Cu2ScO4 (space group I41/a, #88) / DFT (PBEsol) / mass density 5.741 g/cm^3 / average nearest-neighbour interatomic distance 1.908 Å / cell length a 5.415 Å / lattice parameter c 9.315 Å / average Sc-site bond length (8 nearest neighbors) 2.236 Å
GaFeMn (space group Pnma, #62), (013)-oriented surface / r2SCAN meta-GGA / WF 4.3 eV
V(110) (Im-3m)/Nd2O2Se(01-11) (P-3m1) / r2SCAN+rVV10 / minimum atom–atom distance between film and substrate 2.03 Å / interface dipole potential step ΔV 2.20 eV
Pt2Si (space group I4/mmm) / r2SCAN meta-GGA / energy width of the hyperbolic regime 0.00 eV / C*ab 4 / lightness in CIE L*a*b* colour space 82 / a* (+ red, − green) 1 / CIELAB b* 3 / lowest principal plasma energy 6.19 eV